Simulation summary

Pd8Cu2In (C2/m) by DFT-r2SCAN => ħω_p (intraband, unscreened) 4.28 eV, lowest bare plasma energy over all polarisations 3.81 eV, localized surface plasmon resonance quality factor −ε1/ε2 at 633 nm 0.53, solar absorptance of an opaque sample 33 %, daylight transmittance of a 10 nm film 25 %, width of the energy range where the principal components of Re ε differ in sign 0.00 eV
CaPdAuGa2 (P4/nmm) by DFT-r2SCAN => imaginary part of the interband dielectric function at 0.5 eV 62, imaginary part of the interband dielectric function at 0.75 eV 67, imaginary part of the interband dielectric function at 1 eV 46, imaginary part of the interband dielectric function at 1.25 eV 31, imaginary part of the interband dielectric function at 1.5 eV 26, imaginary part of the interband dielectric function at 2 eV 16